Simulation summary

Calculations on CsNi2Sb2 in C2/m, No. 12 with a learned potential, harmonic, on a structure that the potential relaxed and DFT didn't yield a ratio of the lowest phonon gap's upper edge to its lower (1 if there is no gap) by a learned potential of 1.1, a zero-point energy by a learned potential of 24.1 meV per atom and a vibrational entropy at 298 K by a learned potential of 211.5 J/(mol K).
Calculations on LaNi2O6Sb in P6_3/m, No. 176 with PET-OMat, harmonic (on a structure that the potential relaxed and DFT didn't) yield a ratio of the lowest phonon gap's upper edge to its lower (1 if there is no gap) by a learned potential of 1, a zero-point energy by a learned potential of 61.7 meV per atom, a vibrational entropy at 298 K by a learned potential of 198 J/(mol K) and a harmonic heat capacity at 298 K by a learned potential of 198 J/(mol K).
With PET-OMat, harmonic, on a structure that the potential relaxed and DFT didn't, we obtain for Ca2F12Ni3 in R-3, No. 148 a ratio of the lowest phonon gap's upper edge to its lower (1 if there is no gap) by a learned potential of 1.14, a zero-point energy by a learned potential of 52.4 meV per atom and a vibrational entropy at 298 K by a learned potential of 394 J/(mol K).
With a learned potential, harmonic, on a structure that the potential relaxed and DFT didn't, we obtain for Nd(OH)3·2H2O in Pnma, No. 62 a ratio of the lowest phonon gap's upper edge to its lower (1 if there is no gap) by a learned potential of 1.2, a zero-point energy by a learned potential of 195.3 meV per atom and a vibrational entropy at 298 K by a learned potential of 177 J/(mol K).
Calculations on YbNiIn4 in Cmcm (element: Ni) with a learned potential, harmonic, on a structure that the potential relaxed and DFT didn't yield a ratio of the lowest phonon gap's upper edge to its lower (1 if there is no gap) by a learned potential of 1.08, a zero-point energy by a learned potential of 20.5 meV per atom, a vibrational entropy at 298 K by a learned potential of 262.2 J/(mol K), a mean frequency of Ni's vibrations by a learned potential of 168 cm⁻¹ and a root-mean-square displacement of Ni along one axis at 298 K by a learned potential of 0.093 Å.
With a learned potential, harmonic, on a structure that the potential relaxed and DFT didn't, we obtain for sodalite-type Al6Ca4O13 a ratio of the lowest phonon gap's upper edge to its lower (1 if there is no gap) by a learned potential of 1.06, a zero-point energy by a learned potential of 81.3 meV per atom and a vibrational entropy at 298 K by a learned potential of 382 J/(mol K).
With a learned potential, harmonic, on a structure that the potential relaxed and DFT didn't, we obtain for Ca3NaO6Sb in R-3c, No. 167 (element: Sb) a ratio of the lowest phonon gap's upper edge to its lower (1 if there is no gap) by a learned potential of 1.05, a zero-point energy by a learned potential of 61.8 meV per atom, a vibrational entropy at 298 K by a learned potential of 216 J/(mol K), a mean frequency of Sb's vibrations by a learned potential of 256 cm⁻¹ and a root-mean-square displacement of Sb along one axis at 298 K by a learned potential of 0.055 Å.
With PET-OMAD, harmonic, on a structure that the potential relaxed and DFT didn't, we obtain for Ca3Cu2N3 in I4/mmm, No. 139 a ratio of the lowest phonon gap's upper edge to its lower (1 if there is no gap) by a learned potential of 1.67, a zero-point energy by a learned potential of 52.1 meV per atom and a vibrational entropy at 298 K by a learned potential of 192.8 J/(mol K).
With PET-OMat, harmonic (on a structure that the potential relaxed and DFT didn't), we obtain for Ni3O6U in C2/m, No. 12 a ratio of the lowest phonon gap's upper edge to its lower (1 if there is no gap) by a learned potential of 1, a zero-point energy by a learned potential of 60.0 meV per atom, a vibrational entropy at 298 K by a learned potential of 203 J/(mol K) and a harmonic heat capacity at 298 K by a learned potential of 200 J/(mol K).
Calculations on BaMg2Tl2 in I4/mmm, No. 139 (element: Ba) with PET-MAD, harmonic (on a structure that the potential relaxed and DFT didn't) yield a ratio of the lowest phonon gap's upper edge to its lower (1 if there is no gap) by a learned potential of 1.48, a zero-point energy by a learned potential of 21.4 meV per atom, a vibrational entropy at 298 K by a learned potential of 221.5 J/(mol K), a harmonic heat capacity at 298 K by a learned potential of 120.5 J/(mol K), a mean frequency of Ba's vibrations by a learned potential of 75 cm⁻¹ and a root-mean-square displacement of Ba along one axis at 298 K by a learned potential of 0.111 Å.
With a learned potential, harmonic, on a structure that the potential relaxed and DFT didn't, we obtain for BC2Li5 in C2/m, No. 12 a ratio of the lowest phonon gap's upper edge to its lower (1 if there is no gap) by a learned potential of 1.39, a zero-point energy by a learned potential of 83.4 meV per atom and a vibrational entropy at 298 K by a learned potential of 119.2 J/(mol K).
With PET-MAD, harmonic (on a structure that the potential relaxed and DFT didn't), we obtain for Be2CuPd in Fm-3m, No. 225 (element: Pd) a ratio of the lowest phonon gap's upper edge to its lower (1 if there is no gap) by a learned potential of 1.91, a zero-point energy by a learned potential of 51.1 meV per atom, a vibrational entropy at 298 K by a learned potential of 97.6 J/(mol K), a harmonic heat capacity at 298 K by a learned potential of 84.0 J/(mol K), a mean frequency of Pd's vibrations by a learned potential of 131 cm⁻¹ and a root-mean-square displacement of Pd along one axis at 298 K by a learned potential of 0.081 Å.
Calculations on O6TeW in P2_1/c, No. 14 (element: Te) with a learned potential, harmonic, on a structure that the potential relaxed and DFT didn't yield a ratio of the lowest phonon gap's upper edge to its lower (1 if there is no gap) by a learned potential of 1.19, a zero-point energy by a learned potential of 77.5 meV per atom, a vibrational entropy at 298 K by a learned potential of 135.2 J/(mol K), a mean frequency of Te's vibrations by a learned potential of 263 cm⁻¹ and a root-mean-square displacement of Te along one axis at 298 K by a learned potential of 0.053 Å.
Calculations on Mo3PTe3 in P6_3/m, No. 176 (element: Te) with a learned potential, harmonic, on a structure that the potential relaxed and DFT didn't yield a ratio of the lowest phonon gap's upper edge to its lower (1 if there is no gap) by a learned potential of 1.36, a zero-point energy by a learned potential of 32.9 meV per atom, a vibrational entropy at 298 K by a learned potential of 233.1 J/(mol K), a mean frequency of Te's vibrations by a learned potential of 135 cm⁻¹ and a root-mean-square displacement of Te along one axis at 298 K by a learned potential of 0.078 Å.
With a learned potential, harmonic, on a structure that the potential relaxed and DFT didn't, we obtain for Bi2MnO6 in P312, No. 149 a ratio of the lowest phonon gap's upper edge to its lower (1 if there is no gap) by a learned potential of 1.18, a zero-point energy by a learned potential of 62.7 meV per atom and a vibrational entropy at 298 K by a learned potential of 195.3 J/(mol K).
Calculations on CsSrAs in P4/nmm (element: Sr) with PET-OMAD, harmonic (on a structure that the potential relaxed and DFT didn't) yield a ratio of the lowest phonon gap's upper edge to its lower (1 if there is no gap) by a learned potential of 1, a zero-point energy by a learned potential of 16.5 meV per atom, a vibrational entropy at 298 K by a learned potential of 151.5 J/(mol K), a harmonic heat capacity at 298 K by a learned potential of 73.5 J/(mol K), a mean frequency of Sr's vibrations by a learned potential of 110 cm⁻¹ and a root-mean-square displacement of Sr along one axis at 298 K by a learned potential of 0.134 Å.
With a learned potential, harmonic, on a structure that the potential relaxed and DFT didn't, we obtain for Fe2IrSi in F-43m, No. 216 a ratio of the lowest phonon gap's upper edge to its lower (1 if there is no gap) by a learned potential of 1.34, a zero-point energy by a learned potential of 39.7 meV per atom and a vibrational entropy at 298 K by a learned potential of 111.2 J/(mol K).
Calculations on α-AlLiO2 in R-3m, No. 166 with a learned potential, harmonic, on a structure that the potential relaxed and DFT didn't yield a ratio of the lowest phonon gap's upper edge to its lower (1 if there is no gap) by a learned potential of 1, a zero-point energy by a learned potential of 87.0 meV per atom and a vibrational entropy at 298 K by a learned potential of 44.4 J/(mol K). Experiment gives AlLiO2 (phase not stated) a standard entropy of 53.3 J/(mol K) (298 K).
Calculations on Ag2YZn3 in P6/mmm, No. 191 (element: Y) with PET-MAD, harmonic, on a structure that the potential relaxed and DFT didn't yield a ratio of the lowest phonon gap's upper edge to its lower (1 if there is no gap) by a learned potential of 1, a zero-point energy by a learned potential of 22.4 meV per atom, a vibrational entropy at 298 K by a learned potential of 248.4 J/(mol K), a mean frequency of Y's vibrations by a learned potential of 114 cm⁻¹, a mean force constant of Y by a learned potential of 78 N/m and a root-mean-square displacement of Y along one axis at 0 K by a learned potential of 0.045 Å.
Calculations on Ba2PbTiO6 in P1 with a learned potential, harmonic, on a structure that the potential relaxed and DFT didn't yield a ratio of the lowest phonon gap's upper edge to its lower (1 if there is no gap) by a learned potential of 1.09, a zero-point energy by a learned potential of 53.4 meV per atom and a vibrational entropy at 298 K by a learned potential of 247 J/(mol K).
Calculations on BaBiS2Te in C2, No. 5 with a learned potential, harmonic, on a structure that the potential relaxed and DFT didn't yield a ratio of the lowest phonon gap's upper edge to its lower (1 if there is no gap) by a learned potential of 1.05, a zero-point energy by a learned potential of 24.6 meV per atom and a vibrational entropy at 298 K by a learned potential of 210.0 J/(mol K).
Calculations on perovskite BiO3Rh with a learned potential, harmonic, on a structure that the potential relaxed and DFT didn't yield a ratio of the lowest phonon gap's upper edge to its lower (1 if there is no gap) by a learned potential of 1, a zero-point energy by a learned potential of 59.2 meV per atom and a vibrational entropy at 298 K by a learned potential of 112.5 J/(mol K).
With PET-MAD, harmonic (on a structure that the potential relaxed and DFT didn't), we obtain for Na2PbSiO5 in P4/nmm a ratio of the lowest phonon gap's upper edge to its lower (1 if there is no gap) by a learned potential of 1.03, a zero-point energy by a learned potential of 68.7 meV per atom, a vibrational entropy at 298 K by a learned potential of 184.5 J/(mol K) and a harmonic heat capacity at 298 K by a learned potential of 169.2 J/(mol K).
Calculations on CdNi3Zn2 in P4/mmm, No. 123 with a learned potential, harmonic, on a structure that the potential relaxed and DFT didn't yield a ratio of the lowest phonon gap's upper edge to its lower (1 if there is no gap) by a learned potential of 1, a zero-point energy by a learned potential of 31.2 meV per atom and a vibrational entropy at 298 K by a learned potential of 196.2 J/(mol K).